TaW3 (space group Immm), (114) surface by r²SCAN => surface energy γ 3.69 J/m2